{"compound": "La2Ir4Ge3P", "space_group": "P-4m2", "method": "r2SCAN meta-GGA", "remark": "metallic, and in good metals electrons carry most of the heat", "Pugh ratio (K/G)": 2.39, "vl [km s⁻¹]": 4.69, "shear-wave speed cs [km s⁻¹]": 2.43, "vm [km s⁻¹]": 2.72, "ΘD [K]": 307, "theoretical minimum κL [W m⁻¹ K⁻¹]": 0.76}
{"compound": "AgGa4AlS8", "space_group": "P-42m", "method": "TM", "remark": "doubtful: the cell isn't fully relaxed", "direction-averaged hole mass mh (harmonic mean) [m_e]": 1.100}
{"compound": "La4AuTe3", "space_group": "Cmmm", "method": "r²SCAN+rVV10", "plasma frequency [eV]": 2.35, "root-mean-square Fermi velocity [×10⁵ m/s]": 3.16, "product of resistivity and mean free path [×10⁻¹⁶ Ω m²]": 31.3, "ħω_p,min [eV]": 1.76, "largest intraband plasma frequency [eV]": 2.91, "product of resistivity and electron mean free path along the most favourable axis [×10⁻¹⁶ Ω m²]": 21.4}
{"compound": "CaYAuSe3", "space_group": "P21/m", "method": "r2SCAN meta-GGA", "bulk modulus B [GPa]": 52}
{"compound": "CoNiAl2", "space_group": "I4/mmm", "method": "r2SCAN meta-GGA", "volume [Å^3/atom]": 11.5}
{"compound": "Na3(CO3)F", "space_group": "R-3c", "method": "r2SCAN meta-GGA", "distance to the convex hull [meV/atom]": 7, "cohesive energy [eV atom⁻¹]": 4.67, "mass per unit volume [g/cm³]": 2.75}
{"compound": "K3NaPu2O6", "space_group": "C2/c", "method": "HSE06 hybrid DFT", "theoretical Eg [eV]": 2.76}
{"compound": "Mg8Cu2Al4Si7", "space_group": "Pm", "method": "r2SCAN meta-GGA", "average Bader charge of Mg [e]": 1.57, "average Bader charge of Cu [e]": -1.21, "average Bader charge of Al [e]": 1.50, "average Bader charge of Si [e]": -2.30}
{"compound": "hexagonal NiTe", "method": "r²SCAN+rVV10", "transport spin polarisation Pt (negative for minority spin) [%]": 0.00, "root-mean-square Fermi speed ⟨v_F²⟩^(1/2) [10⁵ m/s]": 5.48, "min. plasma freq. over all directions [eV]": 5.28, "ρ0λ [10⁻¹⁶ Ω m²]": 9.1, "resistivity–mean free path product along the most favorable axis [10⁻¹⁶ Ω m²]": 6.9, "ρλ figure of merit along the least favorable axis [10⁻¹⁶ Ω m²]": 10.8}
{"compound": "BaAl2Te4(100) (P4/nbm) with an Y2SiO5(20-1) (C2/c) overlayer", "method": "r²SCAN+rVV10 with HSE06 band edges", "VBM of Y2SiO5 relative to BaAl2Te4 [eV]": -2.39, "CBM of Y2SiO5 relative to BaAl2Te4 [eV]": 2.16}
{"compound": "ScPS4", "space_group": "P-1", "system": "at 300 K", "method": "r²SCAN+rVV10", "lattice thermal conductivity [W m⁻¹ K⁻¹]": 3.5, "isotope-pure lattice thermal conductivity (LTC) [W m⁻¹ K⁻¹]": 3.5, "lattice thermal conductivity at a grain size of 100 nm [W m⁻¹ K⁻¹]": 2.4, "thermal diffusivity α (lattice only) [mm²/s]": 2.2, "isochoric heat capacity per unit volume [MJ/(m³ K)]": 1.60, "mode-heat-capacity-weighted average anharmonic linewidth as a percentage of frequency": 1.8}
{"compound": "La4Pd10In21", "space_group": "C2/m", "method": "r2SCAN meta-GGA", "reflectance at a wavelength of 450 nm [%]": 56, "reflectance at a wavelength of 550 nm [%]": 61, "reflectance at a wavelength of 633 nm [%]": 62, "reflectance at a wavelength of 650 nm [%]": 62}
{"compound": "trigonal FeGa2S4", "method": "r²SCAN+rVV10", "modulus of rigidity [GPa]": 24, "tensile modulus [GPa]": 61}
{"compound": "MgSiTeO6", "space_group": "P-31c", "method": "r2SCAN meta-GGA", "cv at 298 K [J/g·K]": 0.534}
{"compound": "Y4SbTeSe2", "space_group": "P2/m", "method": "r²SCAN+rVV10", "average Bader charge of Y [e]": 1.68, "average Bader charge of Sb [e]": -1.84, "average Bader charge of Te [e]": -1.48, "average Bader charge of Se [e]": -1.70}
{"compound": "SrCoF6", "space_group": "R-3", "method": "r2SCAN meta-GGA", "mass per unit volume [g/cm³]": 4.56, "cohesive energy [eV atom⁻¹]": 4.26}
{"compound": "Sc3ZrSb2", "space_group": "P-4m2", "method": "r2SCAN meta-GGA", "theoretical fundamental gap including spin–orbit effects [eV]": 0.00}
{"compound": "MnGe2Se4", "space_group": "R-3m", "system": "at 300 K", "method": "r²SCAN+rVV10", "median speed of heat-carrying phonons along the highest-κ direction [km s⁻¹]": 1.4, "median lifetime of heat-carrying phonons along the direction of highest thermal conductivity [ps]": 7.2}
{"compound": "Cs3AgSi4", "space_group": "Pmmn", "method": "r2SCAN meta-GGA", "distance to the convex hull [meV/atom]": 0.0, "cohesive energy [eV atom⁻¹]": 3.09, "mass per unit volume [g/cm³]": 3.60}
{"compound": "Ca2InNbO6", "space_group": "P21/c", "system": "at 300 K", "method": "r2SCAN meta-GGA", "third- to second-order force ratio F3/F2 in percent at classical thermal displacements": 16, "four-phonon scattering as a percentage of all scattering of heat-carrying phonons": 11, "wave-like tunneling share of κL in percent": 13}
{"compound": "Y3Ag4Al2", "space_group": "C2/m", "method": "r2SCAN meta-GGA", "CIE L*": 80, "a*": 2, "yellowness (b*)": 16, "C* value in CIELAB color space": 16}
{"compound": "EuB4O7", "space_group": "Pmn21", "method": "r²SCAN and HSE06", "highest polar LO phonon frequency [1/cm]": 1342}
{"compound": "Rb2CeBr8", "space_group": "C2/m", "method": "r²SCAN+rVV10", "volume [Å^3/atom]": 40.3}
{"compound": "SrWF5", "space_group": "C2/c", "method": "r²SCAN+U", "average on-site IFC (Sr) [N/m]": 133, "average on-site IFC (W) [N/m]": 451, "average on-site IFC (F) [N/m]": 111}
{"compound": "SrW2O6", "space_group": "C2/m", "method": "r²SCAN+U", "hole effective density of states (Nv) at 300 K [cm⁻³]": 3.1e+20, "valence-band separation Ev1 − Ev2 within the VBM spin channel [eV]": 0.15, "energy offset to the valence-band maximum of the other spin channel [eV]": 2.33}
{"compound": "Sr(111) on a fluorite-structured ThO2(111) substrate", "method": "r²SCAN+rVV10", "interfacial separation [Å]": 2.47}
{"compound": "CuScGeSe3", "space_group": "Cmcm", "method": "r2SCAN meta-GGA", "hole eff. mass (a direction) [m_e]": 0.33, "hole effective mass along the c axis [m_e]": 0.91}
{"compound": "BiSn3Te4", "space_group": "R-3m", "method": "r²SCAN+rVV10", "mean Bi Bader volume [Å³]": 28.9, "mean Sn Bader volume [Å³]": 26.2, "mean Te Bader volume [Å³]": 36.7}
{"compound": "CaLaGe2", "space_group": "Amm2", "method": "r2SCAN meta-GGA", "Im ε_inter at ħω = 0.5 eV": 21, "Im ε_inter at ħω = 0.75 eV": 21, "Im ε_inter at ħω = 1 eV": 26, "Im ε_inter at ħω = 1.25 eV": 17, "Im ε_inter at ħω = 1.5 eV": 9.4, "Im ε_inter at ħω = 2 eV": 14}
{"compound": "Sc6Zn2ON", "space_group": "Fm-3m", "method": "r2SCAN meta-GGA", "Vzz at the Sc nucleus [×10²¹ V/m²]": -4.30, "Sc quadrupolar asymmetry parameter ηQ": 0.00, "Sc quadrupolar coupling magnitude [MHz]": 22.9, "highest pure quadrupole resonance frequency of scandium [MHz]": 4.90, "Vzz at the Zn nucleus [×10²¹ V/m²]": 0.00, "Vzz at the O nucleus [×10²¹ V/m²]": 0.00}
{"compound": "Ti3Al5", "space_group": "P4/mmm", "method": "r2SCAN meta-GGA", "real part of the relative permittivity at 633 nm": -0.02, "imaginary part of the dielectric function at 633 nm": 22}
{"compound": "Sc6Te2S", "space_group": "C2/m", "method": "r2SCAN meta-GGA", "electronic density of states at the Fermi level N(EF) [per eV per atom]": 0.71}